Computed values

Crystal, Space group, Method, Result
SnTiBa2O6, P4/mmm, r2SCAN, unit-cell volume (10 atoms) 134.3 Å³
Ga3Al2P4Sb, R3m, r2SCAN, unit-cell volume (hexagonal axes) 657.2 Å³; number of formula units Z 3
β-carborundum, -, WC, unit-cell volume 82.56 Å³; number of formula units Z 4
Lu2AsTe, P63/mmc, PBEsol, unit-cell volume (Z = 2) 193.5 Å³; volume per atom 24.19 Å³
niobium diantimonide, I4/mcm, r2SCAN, unit-cell volume (Z = 4) 266.5 Å³
Ir3ZrRhBi3O14, C2/m, r2SCAN, unit-cell volume 533.3 Å³; number of atoms in the cell 44
SrSi6N8, Imm2, r2SCAN, unit-cell volume (Z = 2) 352.2 Å³
elpasolite NiNaRb2F6, -, SevenNet-0 (machine-learned potential), unit-cell volume 621.7 Å³; number of atoms in the cell 40; volume per atom 15.54 Å³
Zn4MgSe5, I-4, r2SCAN, unit-cell volume 468.5 Å³; number of formula units Z 2; volume per atom 23.42 Å³
BaCdIn3, I4mm, HSE06, unit-cell volume (Z = 2) 296.0 Å³; volume per atom 29.60 Å³
HfSTe, Aem2, r2SCAN+D3(BJ), unit-cell volume 323.7 Å³; number of formula units Z 4
Ga12ZnK4P10, I-43m, r2SCAN, unit-cell volume (Z = 2) 1110 Å³
ordered Hf0.25Zr0.75O2, Amm2, SevenNet-0+D3(BJ) (machine-learned potential), unit-cell volume 272.4 Å³; number of atoms in the cell 24
AlRh2Ca2, Immm, r2SCAN, unit-cell volume 204.3 Å³; number of atoms in the cell 10
GaIn2Sr6Si3, C2, MACE-MPA-0 (machine-learned potential), unit-cell volume (24 atoms) 749.6 Å³
SrPd3Cu2, P6/mmm, r2SCAN, unit-cell volume (Z = 1) 104.6 Å³